First-principles data

Zr6Cr3Ir2Pt [Cmmm] by PBEsol+DMFT → electronic specific heat coefficient 41.42 mJ/(mol K²)
CoAuP [P4/nmm] by PBEsol+DMFT → electronic specific heat coefficient 4.617 mJ/(mol K²)
Ir4Ru [I4/m] by PBEsol+DMFT → electronic specific heat coefficient 11.250 mJ/(mol K²)
SmCoSb2 [P4/nmm], (100) slab, t_film = 8.6 Å by PBEsol+DMFT → electronic specific heat coefficient 16.544 mJ/(mol K²)